Q: What does r²SCAN+rVV10 give for NaLiB2N2H10 (P-1)?
A: The electron effective mass me* at 14° to [110] is 0.87 m0, the electron effective mass me* at 21° to [101] is 1.9 m0 and the electron effective mass me* at 14° to [1−1−1] is 4.0 m0.

Q: What does r²SCAN+rVV10 give for B2BaS6Te2 (P-1)?
A: The effective electron mass at 12° to the a direction is 0.85 m0, the electron effective mass in a direction tilted 2 degrees from the c axis is 1.6 m0 and the electron effective mass at 3° from the normal to the ac plane is 7.9 m0.

Q: What does r²SCAN+rVV10 give for RbNaBeBr4 (P21/m)?
A: The electron effective mass in a direction tilted 17 degrees from the c axis is 0.33 m0, the me* (17° from a*) is 0.35 m0 and the me* along b is 0.36 m0.

Task: estimate the r²SCAN+U result for 4H-BaMn2O6Sr.
Answer: electron effective mass in the ab plane 3.2 m0 and electron effective mass along [001] 1.2 m0

Task: estimate the r²SCAN+U+rVV10 result for Cl8CsMn2Sb (R32).
Answer: electron effective mass in the ab plane 6.2 m0 and electron effective mass along [001] 20 m0

Q: What does r²SCAN+rVV10 give for RbLuSe2 (P63/mmc)?
A: The electron effective mass in the ab plane is 0.46 m0 and the electron effective mass along [001] is 0.63 m0.

Task: estimate the r²SCAN+rVV10 result for C32H28MnO10 (P-1).
Answer: effective electron mass at 3° to the a direction 5.7 m0 and electron effective mass at 5° from the normal to the ac plane 31 m0

Q: What does r²SCAN+rVV10 give for Ag2SnTeS2 (Cmc21)?
A: The electron effective mass along [001] is 0.092 m0, the me* along b is 0.12 m0 and the me*[100] is 0.14 m0.

Q: What does DFT-r2SCAN give for Cu3F2O2 (P2_1/c)?
A: The electron effective mass me* at 5° to [101] is 5.2 m0, the me* along b is 8.7 m0 and the electron effective mass me* at 2° to [10−1] is 12 m0.

Task: estimate the r²SCAN+U result for Ni(SO4)2 (R3).
Answer: electron effective mass in the ab plane 10 m0 and electron effective mass along [001] 9.9 m0

Q: What does DFT-r2SCAN give for Pb5ZnGa6S15 (Ama2)?
A: The electron effective mass along [001] is 0.89 m0, the me* along b is 2.1 m0 and the me*[100] is 2.1 m0.

Task: estimate the DFT-r2SCAN result for GaK5Sn2 (P2_1/m).
Answer: electron effective mass me* at 14° to [101] 0.20 m0 and conduction-band effective mass normal to that direction 0.32 m0